Computed values

Crystal, Symmetry, Functional, Result
trigonal Li₃NiGa₂, #156, DFT-r2SCAN, volume of the unit cell 157.6 Å³; number of atoms in the cell 12
trigonal YAl₂Ge₂, #164, DFT-PBE, unit cell volume (Z = 1) 105.4 Å³; volume per atom 21.08 Å³
rhombohedral SrBi₇Te₂, #166, DFT-r2SCAN, "unit cell volume (hexagonal axes, 30 atoms) 1058 Å³"
monoclinic ScHf₂N, #10, DFT-r2SCAN, cell volume 1355 Å³; number of formula units Z 20
rock salt lead(II) selenide, #225, DFT-PBE, cell volume V 239.3 Å³; number of formula units Z 4; volume per atom 29.91 Å³
tetragonal Ag₈Pb, #139, DFT-PBEsol, unit cell volume 319.3 Å³; number of atoms in the cell 18; volume per atom 17.74 Å³
monoclinic Ag₂ZnSiSe₂S₂, #7, PET-OMat-S+D3(BJ) (machine-learned potential), unit cell volume (16 atoms) 352.4 Å³
tetragonal Sc₄YN₅, #139, PET-MAD-S 1.6+D3(BJ) (machine-learned potential), unit-cell volume 237.3 Å³; number of formula units Z 2; volume per atom 11.87 Å³
tetragonal Rb₂Sn₂O₅, #123, SevenNet-0 (machine-learned potential), cell volume V (Z = 1) 152.7 Å³; volume per atom 16.96 Å³
monoclinic Nb₂Au, #12, PET-OMat-S (machine-learned potential), cell volume V (Z = 4) 217.4 Å³; volume per atom 18.12 Å³
monoclinic InGaAlN₃, #4, DFT-PBEsol, unit cell volume (12 atoms) 146.5 Å³; volume per atom 12.21 Å³
1T-hafnium diselenide, -, r²SCAN+rVV10, unit cell volume (Z = 1) 75.66 Å³
rhombohedral NaTlO₂, #166, DFT-HSE06, "unit cell volume (hexagonal axes, Z = 3) 160.6 Å³"
orthorhombic Mn₈GaGe₃, #38, DFT-r2SCAN, unit cell volume 371.3 Å³; number of atoms in the cell 24
tetragonal Cs₂TeCl₄Br₂, #139, DFT-HSE06, volume of the conventional unit cell 651.1 Å³; number of atoms in the cell 18; volume per atom 36.17 Å³
trigonal TaNb₂P₃, #164, DFT-PBEsol, unit-cell volume 94.84 Å³; number of formula units Z 1
SrPtSb, P-6m2, SCAN, unit cell volume 78.93 Å³; number of atoms in the cell 3; volume per atom 26.31 Å³
monoclinic NbRh, #10, optPBE-vdW, volume of the unit cell (6 atoms) 95.97 Å³; volume per atom 15.99 Å³
NaY2RuO6, P21/c, DFT-r2SCAN, cell volume V 242.6 Å³; number of atoms in the cell 20
orthorhombic LiSn₂Se₃, #71, r²SCAN+rVV10, volume of the conventional unit cell (12 atoms) 284.8 Å³
orthorhombic Ta₅TiN₆, #44, DFT-r2SCAN, unit cell volume 269.6 Å³; number of formula units Z 2
monoclinic CsRbAgP, #11, r²SCAN+rVV10, cell volume V (8 atoms) 256.7 Å³
tetragonal LaY₅Cu₄, #123, DFT-r2SCAN, volume of the conventional unit cell (10 atoms) 237.2 Å³
β-O, R-3m, PBEsol+D3, "unit cell volume (hexagonal axes, 6 atoms) 89.52 Å³"